Simulation summary

Q: What does DFT (r2SCAN) give for LuCuZnAs2 (P2/m)?
A: The free path beyond which half of the heat is carried at 300 K by the Boltzmann equation in r2SCAN is 35.9 nm and the share of the heat-carrying phonons' scattering that is by four-phonon collisions at 300 K by the Boltzmann equation in r2SCAN is 17.8 %.

Q: What does DFT (r2SCAN) give for ScPtBi (F-43m)?
A: The free path beyond which half of the heat is carried at 300 K by the Boltzmann equation in r2SCAN is 87.5 nm and the share of the heat-carrying phonons' scattering that is by four-phonon collisions at 300 K by the Boltzmann equation in r2SCAN is 8.4 %.